Simulation summary

r2SCAN gives rhombohedral BaPd8Sr3 (space group R3m) a bulk modulus K of 88 GPa.
r2SCAN gives NaVNiAs2 (space group I-4m2) a bulk modulus K of 42 GPa.
r2SCAN gives rhombohedral CrFrTe2 (space group R-3m) (in the unit cell of FrCrSe2) a bulk modulus K of 83 GPa.
PBEsol predicts that trigonal Hg6SSe5 (space group P3m1) has a bulk modulus K of 52 GPa.
r2SCAN gives cubic CuMg31O32 (space group Pm-3m) a bulk modulus K of 163 GPa.
r2SCAN predicts that CaCoRu2B2 (space group Cmmm) has a bulk modulus K of 177 GPa.
rVV10 predicts that tetragonal FeNiS2 (space group P-4m2) has a bulk modulus K of 40 GPa.
r2SCAN predicts that tetragonal Ag2Al6Au2Co3Cu6 (space group I4/mmm) has a bulk modulus K of 149 GPa.
r2SCAN+U gives orthorhombic Li2MnO6Si2 (space group Fdd2) a bulk modulus K of 76 GPa.
r2SCAN gives Ca2Zn5In (space group Cmcm) a bulk modulus K of 56 GPa.
PET-OMat-S (machine-learned potential) gives tetragonal Al3Au5 (space group P4/mmm) a bulk modulus K of 127 GPa.
r2SCAN gives orthorhombic C3UZr2 (space group Fddd) a bulk modulus K of 225 GPa.